LiGaS₂ [Pna2₁] was studied in r2SCAN+D3, where its unit cell volume (Z = 4) equals 314.4 Å³.

Within r2SCAN, Co₅Ru₃Al₂ [P4/mmm] is found to have a cell volume of 122.6 Å³, a number of formula units Z of 1 and a volume per atom of 12.26 Å³.

HfTi₃Pd₂ [P4mm] was studied in r2SCAN, where its volume of the conventional unit cell (6 atoms) equals 100.7 Å³.

Within r2SCAN, CeTaC₂ [C2/m] is found to have a unit cell volume (Z = 4) of 228.8 Å³ and a volume per atom of 14.30 Å³.

Within SevenNet-0 (machine-learned potential), Sn6Te5Se [C2/m] is found to have a volume of the conventional unit cell of 768.8 Å³ and a number of atoms in the cell of 24.

In2GaAlO6 [Cm] was studied in LDA, where its cell volume (20 atoms) equals 219.3 Å³ and its volume per atom equals 10.96 Å³.

Within r2SCAN, Mg₄AsCl₅ [P-62m] is found to have a conventional cell volume of 248.4 Å³ and a number of formula units Z of 1.

Within PBEsol, RbCdInI₄Br₂ [C2] is found to have a unit cell volume of 742.6 Å³ and a number of atoms in the cell of 18.

BaV₂SiO₈ [P-3] was studied in r2SCAN, where its unit-cell volume (12 atoms) equals 165.8 Å³.

ScNiGa5 [P4/mmm] was studied in PBEsol, where its cell volume V (Z = 1) equals 110.2 Å³ and its volume per atom equals 15.74 Å³.

Within BLYP, Ta₂O₅ [C2/m] is found to have a conventional cell volume of 261.4 Å³ and a number of atoms in the cell of 14.

Within HSE06, V₂NP [P6₃/mmc] is found to have a volume of the unit cell (Z = 2) of 85.44 Å³.

HfTi₃N₄ [Cmmm] was studied in SevenNet-0 (machine-learned potential), where its cell volume V equals 162.8 Å³ and its number of atoms in the cell equals 16.

Within PBEsol, Ta₃NbN₄ [C2/m] is found to have a volume of the unit cell of 334.5 Å³, a number of formula units Z of 4 and a volume per atom of 10.45 Å³.

ScAl₃O₆ [R3] was studied in PBEsol, where its unit-cell volume (hexagonal axes) equals 277.3 Å³ and its number of formula units Z equals 3.

TaIrGe [F-43m] was studied in PET-OMAD-S (machine-learned potential), where its conventional cell volume (12 atoms) equals 212.8 Å³.

cubic GaAs was studied in PBEsol, where its cell volume equals 181.7 Å³ and its number of atoms in the cell equals 8.

bixbyite In₂O₃ [Ia-3] was studied in r2SCAN, where its conventional cell volume (Z = 16) equals 1049 Å³.

Within r2SCAN, BaAu₂Si [Pmmn] is found to have a cell volume of 201.7 Å³ and a number of atoms in the cell of 8.

KLaHf₂O₆ [I-42m] was studied in r2SCAN, where its unit cell volume equals 272.7 Å³ and its number of formula units Z equals 2.

Within SevenNet-l3i5+D3(BJ) (machine-learned potential), BaOsF₆ [R-3m] is found to have a cell volume (hexagonal axes) of 366.7 Å³ and a number of atoms in the cell of 24.

Within revTPSS, Y4As3 [I-43d] is found to have a volume of the unit cell (28 atoms) of 649.0 Å³.

Within r2SCAN+rVV10, K₂MoF₅ [Pnma] is found to have a volume of the unit cell (32 atoms) of 506.9 Å³.

Within PBE, V₅SnB₂ [I4/mcm] is found to have a unit-cell volume (Z = 4) of 403.8 Å³.

MgZn₄S₅ [R3m] was studied in PET-MAD-S 1.6 (machine-learned potential), where its unit-cell volume (hexagonal axes) equals 604.9 Å³ and its number of atoms in the cell equals 30.

Within PBE+D3(BJ), InSbSeTe₂ [R3m] is found to have a unit cell volume (hexagonal axes) of 430.7 Å³ and a number of formula units Z of 3.

Within PET-OMat-S (machine-learned potential), PtAuAs₂ [P-3m1] is found to have a unit cell volume of 78.97 Å³ and a number of atoms in the cell of 4.

Within r2SCAN, Bi3Pt3O11 [Pn-3] is found to have a unit cell volume (Z = 4) of 833.0 Å³.

Fe₂F₅·2H₂O [Imma] was studied in r2SCAN+U, where its cell volume V (52 atoms) equals 538.7 Å³.

LaIr₃Si₂ [P6/mmm] was studied in PBEsol, where its cell volume equals 99.43 Å³, its number of atoms in the cell equals 6 and its volume per atom equals 16.57 Å³.

Sr₄YSc₇O₁₆ [Pm] was studied in PBEsol, where its unit cell volume equals 350.5 Å³, its number of atoms in the cell equals 28 and its volume per atom equals 12.52 Å³.

Within r2SCAN, Sc₂InN₂ [P-3m1] is found to have a unit cell volume (5 atoms) of 89.80 Å³ and a volume per atom of 17.96 Å³.